| formula | symmetry | case | functional | remark | result |
|---|---|---|---|---|---|
| Sr2Pt3AgAl4 | P-4m2 | - | r²SCAN | - | elastic constant (C11) 132 GPa; elastic constant (C12) 64.9 GPa; elastic constant (C13) 89.0 GPa; elastic constant (C33) 123 GPa; elastic constant (C44) 34.6 GPa; elastic constant (C66) 16.7 GPa |
| MoIr2 | I41/amd | (001) surface, 5.8 Å film | PBEsol | - | surface energy 3.80 J/m2 |
| Li2TiBr6 | P-31m | - | LDA | doubtful: it includes the strain energy of another functional's geometry | formation energy -1.65 eV/atom |
| Ni5Cr(PO4)6 | R3 | - | r2SCAN+U | - | distance to the next valence band of its spin 0.00 eV |
| MoCrIr2 | I4/mmm | - | r²SCAN | - | formation energy -0.23 eV/atom |
| Ca5Ge4 | C2/m | - | r²SCAN | - | elastic constant (C44) 42.8 GPa; elastic constant (C55) 39.1 GPa; elastic constant (C66) 39.2 GPa; elastic constant (C15) -6.5 GPa; elastic constant (C25) 5.4 GPa; elastic constant (C35) -19.1 GPa |
| K2PbHgO4 | P2/m | - | r²SCAN | - | mean Bader basin volume (K) 18.2 Å³; mean Bader basin volume (Pb) 14.8 Å³; mean Bader basin volume (Hg) 19.2 Å³; mean Bader basin volume (O) 14.2 Å³ |
| (C4H4N2)(C6H2O2F4) | P-1 | - | r2SCAN+rVV10 | - | nearest neighbours (H–O) 1.01 Å; nearest neighbours (C–H) 1.08 Å; nearest neighbours (C–N) 1.33 Å; nearest neighbours (C–F) 1.34 Å; nearest neighbours (C–O) 1.34 Å |